DFT results

Formula, Space group, Functional, Result
Sc4Ni2PdIn, "R-3m, rhombohedral", DFT (r2SCAN), Vzz at the Ni nucleus 0.24 ×10²¹ V/m²; Ni quadrupolar asymmetry parameter ηQ 0.00; absolute value of the nuclear quadrupole coupling constant of nickel 0.942 MHz; frequency of the uppermost Ni NQR line 0.471 MHz; Vzz at the Pd nucleus 2.09 ×10²¹ V/m²; Pd quadrupolar asymmetry parameter ηQ 0.00
BiSn4Te5, "I4/m, tetragonal", r²SCAN+rVV10, Vzz at the Bi nucleus -38.4 ×10²¹ V/m²; Bi quadrupolar asymmetry parameter ηQ 0.00; absolute value of the nuclear quadrupole coupling constant of bismuth 392 MHz; frequency of the uppermost Bi NQR line 65.3 MHz; Vzz at the Sn nucleus -1.88 ×10²¹ V/m²; Sn quadrupolar asymmetry parameter ηQ 0.91
ZrRh2Pd, P4/mmm, DFT (r2SCAN), Vzz at the Zr nucleus -0.54 ×10²¹ V/m²; Zr quadrupolar asymmetry parameter ηQ 0.00; absolute value of the nuclear quadrupole coupling constant of zirconium 2.32 MHz; frequency of the uppermost Zr NQR line 0.695 MHz; Vzz at the Rh nucleus -4.74 ×10²¹ V/m²; Rh quadrupolar asymmetry parameter ηQ 0.15
hexagonal YH3, "P-3c1, trigonal", DFT (r2SCAN), Vzz at the Y nucleus 3.73 ×10²¹ V/m²; Y quadrupolar asymmetry parameter ηQ 0.16
Rh4Pt4In, "I4/mmm, tetragonal", DFT (r2SCAN), Vzz at the In nucleus 0.40 ×10²¹ V/m²; In quadrupolar asymmetry parameter ηQ 0.00; absolute value of the nuclear quadrupole coupling constant of indium 7.39 MHz; frequency of the uppermost In NQR line 1.23 MHz
Mg3Rh2AgIn3, P-62m, DFT (r2SCAN), Vzz at the Ag nucleus 6.58 ×10²¹ V/m²; Ag quadrupolar asymmetry parameter ηQ 0.00; Vzz at the In nucleus -6.61 ×10²¹ V/m²; In quadrupolar asymmetry parameter ηQ 0.62; absolute value of the nuclear quadrupole coupling constant of indium 123 MHz; frequency of the uppermost In NQR line 19.9 MHz
C6H9BBr3P, "P2_1/c, monoclinic", r²SCAN+rVV10, Vzz at the B nucleus -0.90 ×10²¹ V/m²; B quadrupolar asymmetry parameter ηQ 0.04; absolute value of the nuclear quadrupole coupling constant of boron 0.885 MHz; frequency of the uppermost B NQR line 0.443 MHz; Vzz at the P nucleus -4.66 ×10²¹ V/m²; P quadrupolar asymmetry parameter ηQ 0.01
VCr3Ir4, "I4/mmm, tetragonal", DFT (r2SCAN), Vzz at the V nucleus -1.11 ×10²¹ V/m²; V quadrupolar asymmetry parameter ηQ 0.00; absolute value of the nuclear quadrupole coupling constant of vanadium 1.39 MHz; frequency of the uppermost V NQR line 0.299 MHz
Rb4YAc3Se8, R-3m, r²SCAN+rVV10, Vzz at the Y nucleus 1.20 ×10²¹ V/m²; Y quadrupolar asymmetry parameter ηQ 0.00; Vzz at the Ac nucleus 12.8 ×10²¹ V/m²; Ac quadrupolar asymmetry parameter ηQ 0.36
PdTiSe2, "P2_1/c, monoclinic", r²SCAN+rVV10, Vzz at the Ti nucleus -3.64 ×10²¹ V/m²; Ti quadrupolar asymmetry parameter ηQ 0.90; absolute value of the nuclear quadrupole coupling constant of titanium 21.8 MHz; frequency of the uppermost Ti NQR line 4.26 MHz
SrAgAl, "Pnma, orthorhombic", DFT (r2SCAN), Vzz at the Sr nucleus 3.96 ×10²¹ V/m²; Sr quadrupolar asymmetry parameter ηQ 0.05; absolute value of the nuclear quadrupole coupling constant of strontium 29.2 MHz; frequency of the uppermost Sr NQR line 4.87 MHz; Vzz at the Ag nucleus 10.9 ×10²¹ V/m²; Ag quadrupolar asymmetry parameter ηQ 0.19
BaMgPd, "Pnma, orthorhombic", DFT (r2SCAN), Vzz at the Ba nucleus 4.45 ×10²¹ V/m²; Ba quadrupolar asymmetry parameter ηQ 0.03; absolute value of the nuclear quadrupole coupling constant of barium 25.4 MHz; frequency of the uppermost Ba NQR line 12.7 MHz; Vzz at the Mg nucleus 0.73 ×10²¹ V/m²; Mg quadrupolar asymmetry parameter ηQ 0.04